Computed values

When cubic lithium zinc antimonide is calculated with r2SCAN (remark: signs depend on the cell's orientation), the Pockels tensor component r41 is 7.01 pm/V.
We ran r2SCAN on WZn2CaN4 (space group Pmn2_1) (remark: signs depend on the cell's orientation) and found that its Pockels tensor component r13 is -2.41 pm/V, its Pockels tensor component r33 is 2.24 pm/V, its Pockels tensor component r51 is -2.11 pm/V, its Pockels tensor component r42 is -0.79 pm/V and its Pockels tensor component r23 is -0.62 pm/V.
We ran r2SCAN on BeCdS2 (space group Pna2_1) (remark: signs depend on the cell's orientation) and found that its Pockels tensor component r33 is 1.77 pm/V, its Pockels tensor component r23 is -1.16 pm/V, its Pockels tensor component r42 is -0.94 pm/V, its Pockels tensor component r51 is -0.66 pm/V and its Pockels tensor component r13 is -0.45 pm/V.
When CaAl2O4 (space group P63) is calculated with r2SCAN (remark: signs depend on the cell's orientation), the Pockels tensor component r33 is -0.99 pm/V, the Pockels tensor component r51 is -0.52 pm/V, the Pockels tensor component r41 is -0.37 pm/V and the Pockels tensor component r13 is -0.28 pm/V.